[r2SCAN+rVV10] Fe3Pt2Ga (Cmmm, #65): spin polarisation of the current = 63 %, root-mean-square Fermi velocity = 6.36 10⁵ m/s, lowest plasma frequency of any direction = 5.40 eV, resistivity times mean free path = 11.3 10⁻¹⁶ Ω m², resistivity times mean free path, along the best axis = 10.3 10⁻¹⁶ Ω m², resistivity times mean free path, along the worst axis = 12.4 10⁻¹⁶ Ω m²